DFT results

Q: What does r2SCAN+rVV10 give for Ga2SnBi [P21/m]?
A: The E_hull is 123 meV atom⁻¹, the E_coh is 2.90 eV per atom, the total DOS at the Fermi energy is 0.43 per eV per atom, the γ_bare is 4.00 mJ/(mol K²), the crystallographic density Dx is 7.79 g cm⁻³ and the formation enthalpy with spin-orbit coupling is 0.126 eV per atom.